- LuAcS3 [#62]: DFT-r2SCAN net moment per formula unit 0.00 μB
- Y2MnAsO8 [#119]: optPBE-vdW (remark: other calculations of this phase find no net moment) net moment per formula unit 2.00 μB
- ZrGa2Al [#139]: DFT-r2SCAN net moment per formula unit 0.00 μB
- YRh2Cu3 [#191]: DFT-r2SCAN net moment per formula unit 0.77 μB
- NaFe4Sb12 [Im-3]: DFT-r2SCAN net moment per formula unit 0.00 μB
- Ba2Mn2TiSi2O9(PO4) [#2]: r2SCAN+U net moment per formula unit 9.00 μB
- trigonal BaSi2 [P-3m1]: r2SCAN+rVV10 net moment per formula unit 0.00 μB
- Y3CdC [Pm-3m]: r2SCAN+rVV10 net moment per formula unit 0.98 μB
- Ti5NiN [C2/m]: DFT-r2SCAN net moment per formula unit 0.00 μB
- Bi2NiTiO6 [#146]: r2SCAN+U net moment per formula unit 0.00 μB
- Na2MoBr6 [#148]: DFT (LDA) net moment per formula unit 2.00 μB
- KUO3 [#221]: r2SCAN+U net moment per formula unit 0.00 μB